DFT results

HSE06 run on NiCu (Pm3̄m, No. 221), on the lattice of IrCu finished: calculated band gap = 0.00 eV
r2SCAN run on ScZr₂Ru₅B₂ (P4/mbm, No. 127) finished: modulus of the zirconium nuclear quadrupole coupling e²Qq/h = 22.7 MHz, max. NQR freq. (Zr) = 6.76 MHz, principal EFG component V_zz at the B site = 0.16 ×10²¹ V/m², B-site field-gradient asymmetry parameter = 0.43, modulus of the boron nuclear quadrupole coupling e²Qq/h = 0.157 MHz, max. NQR freq. (B) = 0.081 MHz